First-principles data

compound; space group; method; remark; result
rhombohedral Bi2Se3; R-3m; PBE; -; "unit cell volume (hexagonal axes) 481.6 Å³; number of formula units Z 3"
Ga2InSbAs2; P3m1; r²SCAN; -; "unit cell volume (6 atoms) 160.5 Å³; volume per atom 26.75 Å³"
Ti6CN5; P2/m; PBEsol; -; "unit cell volume 112.8 Å³; number of atoms in the cell 12"
Ca3Cd2; Immm; HSE06; -; "unit cell volume 328.7 Å³; number of formula units Z 2"
Y4PdCu2Zn; R-3m; r²SCAN; -; "unit cell volume (hexagonal axes) 513.6 Å³; number of formula units Z 3"
ZrSn3Se8; P2/m; HSE06+D3; -; "unit cell volume 321.6 Å³; number of formula units Z 1"
CdCo2Al2O7; C2/c; PBE+U; -; unit cell volume (Z = 4) 626.4 Å³
Ba3Ti2SnO9; Pmm2; rigid-ion Morse (force field); doubtful; unit cell volume (Z = 1) 198.6 Å³
stannous sulfide (SnS); Pnma; PBEsol; -; "unit cell volume (Z = 4) 187.8 Å³; volume per atom 23.48 Å³"
CsDyTe4; P4/nbm; r²SCAN+rVV10; -; unit cell volume (Z = 2) 441.8 Å³
Mg4Sn3; Immm; r²SCAN; -; "unit cell volume 325.5 Å³; number of atoms in the cell 14"
Sn2HgBi2; P-1; r²SCAN; -; unit cell volume (5 atoms) 147.3 Å³